With PBEsol on HSE06 bands, we obtain for holes in MgMoN2 [P63/mmc] a drift mobility at 300 K of 600 cm²/(V s), a weighted mobility at 300 K of 190 cm²/(V s), a diffusion coefficient at 300 K of 16 cm²/s, a momentum relaxation time at 300 K of 150 fs, an acoustic branches share of resistance to nearest 5 percent of 0.00 and a conductivity mass at 300 K of 0.43 m_e. Calculations on holes in the valence band of yttrium orthovanadate [I4₁/amd] with PBEsol on HSE06 bands (remark: At their thermal speed the carriers would travel less than 0.5 nm between collisions, so transport in bands, which the calculation assumes, doesn't hold) yield a drift mobility at 300 K of 2.8 cm²/(V s), a weighted mobility at 300 K of 40 cm²/(V s), a diffusion coefficient at 300 K of 0.072 cm²/s, a momentum relaxation time at 300 K of 6.3 fs, an acoustic branches share of resistance to nearest 5 percent of 5 and a conductivity mass at 300 K of 3.9 m_e.